Compound & Method & Volume of the conventional unit cell (Z = 1) [Å³] & Volume per atom [Å³] \\
\hline
cubic perovskite PbSnO$_3$ & PW91 & 69.37 & 13.87 \\